1. RbFe(SeO$_4$)$_2$ (space group #150): r2SCAN+U nearest neighbours (Se–O) 1.62 Å, nearest neighbours (Fe–O) 2.02 Å, nearest neighbours (Rb–O) 3.06 Å
2. NiPtZnAl (space group #99): DFT (r2SCAN) nearest neighbours (Ni–Al) 2.46 Å, nearest neighbours (Ni–Zn) 2.51 Å, nearest neighbours (Pt–Al) 2.61 Å
3. Zr$_2$MnPt$_3$Si$_4$ (space group #115): DFT (r2SCAN) nearest neighbours (Pt–Si) 2.36 Å, nearest neighbours (Mn–Si) 2.47 Å, nearest neighbours (Zr–Si) 2.85 Å
4. Cs$_2$TaSI$_5$ (space group #107): r2SCAN+rVV10 nearest neighbours (Ta–S) 2.18 Å, nearest neighbours (Ta–I) 2.79 Å, nearest neighbours (Cs–I) 3.99 Å
5. BaHfZn$_4$ (space group #191): DFT (r2SCAN) nearest neighbours (Zn–Zn) 2.52 Å, nearest neighbours (Hf–Zn) 2.88 Å, nearest neighbours (Ba–Zn) 3.61 Å
6. CsAl(SeO$_4$)$_2$ (space group #12): DFT (r2SCAN) nearest neighbours (Se–O) 1.61 Å, nearest neighbours (Al–O) 1.87 Å, nearest neighbours (Cs–O) 3.10 Å
7. Rb$_2$SrCeS$_4$ (space group #10): r2SCAN+rVV10 nearest neighbours (Ce–S) 2.70 Å, nearest neighbours (Sr–S) 2.96 Å, nearest neighbours (Rb–S) 3.26 Å
8. GdMgAg$_2$ (space group #225): DFT (r2SCAN) nearest neighbours (Gd–Ag) 3.04 Å, nearest neighbours (Mg–Ag) 3.04 Å
9. K$_3$CaMn$_2$Br$_9$ (space group #164): r2SCAN+U+rVV10 nearest neighbours (Mn–Br) 2.63 Å, nearest neighbours (Ca–Br) 2.80 Å, nearest neighbours (K–Br) 3.67 Å
10. Li$_6$AgF$_{12}$ (space group #148): DFT (r2SCAN) nearest neighbours (Ag–F) 1.91 Å, nearest neighbours (Li–F) 1.91 Å
11. Ca$_2$NbVO$_6$ (space group #2): r2SCAN+U nearest neighbours (Nb–O) 1.97 Å, nearest neighbours (V–O) 1.97 Å, nearest neighbours (Ca–O) 2.33 Å
12. TiSn$_2$ (space group #140): DFT (r2SCAN) nearest neighbours (Ti–Sn) 2.89 Å
13. AgCrTeO$_6$ (space group #9): DFT (r2SCAN) nearest neighbours (Cr–O) 1.81 Å, nearest neighbours (Te–O) 1.92 Å, nearest neighbours (Ag–O) 2.19 Å
14. K$_5$OBr$_2$Cl (space group #71): r2SCAN+rVV10 nearest neighbours (K–O) 2.49 Å, nearest neighbours (K–Br) 3.24 Å, nearest neighbours (K–Cl) 3.59 Å
15. RuOBr$_2$ (space group #71): r2SCAN+rVV10 nearest neighbours (Ru–O) 1.84 Å, nearest neighbours (Ru–Br) 2.53 Å
16. C$_{14}$H$_9$Cu$_2$N$_5$S$_2$ (space group #2): r2SCAN+rVV10 nearest neighbours (N–H) 1.02 Å, nearest neighbours (C–H) 1.08 Å, nearest neighbours (C–N) 1.17 Å, nearest neighbours (C–C) 1.38 Å, nearest neighbours (C–S) 1.64 Å, nearest neighbours (Cu–N) 1.91 Å
17. Ba$_2$Sr$_8$In (space group #12): DFT (r2SCAN) nearest neighbours (Sr–In) 3.39 Å, nearest neighbours (Sr–Sr) 3.85 Å, nearest neighbours (Ba–Sr) 4.02 Å
18. CaLaCu$_2$O$_5$ (space group #123): DFT (r2SCAN) nearest neighbours (Cu–O) 1.91 Å, nearest neighbours (Ca–O) 2.46 Å, nearest neighbours (La–O) 2.71 Å
19. SrSn(PO4)2 (space group P-3): DFT (r2SCAN) nearest neighbours (P–O) 1.51 Å, nearest neighbours (Sn–O) 2.03 Å, nearest neighbours (Sr–O) 2.84 Å
20. YSiO (space group #166): DFT (r2SCAN) nearest neighbours (Y–O) 2.25 Å, nearest neighbours (Si–Si) 2.39 Å
21. NH$_4$(H$_3$PO$_4$)(H$_2$PO$_4$) (space group #14): r2SCAN+rVV10 nearest neighbours (H–O) 1.00 Å, nearest neighbours (N–H) 1.02 Å, nearest neighbours (P–O) 1.51 Å
22. Zn$_4$Ga$_3$Al (space group #12): DFT (r2SCAN) nearest neighbours (Zn–Ga) 2.55 Å, nearest neighbours (Zn–Al) 2.58 Å, nearest neighbours (Ga–Ga) 2.72 Å
23. CsBa2NpI8 (space group P2/m): r2SCAN+U nearest neighbours (Np–I) 3.12 Å, nearest neighbours (Ba–I) 3.39 Å, nearest neighbours (Cs–I) 3.69 Å
24. BaSm$_2$CuO$_5$ (space group #62): r2SCAN+U nearest neighbours (Cu–O) 1.99 Å, nearest neighbours (Sm–O) 2.35 Å, nearest neighbours (Ba–O) 2.59 Å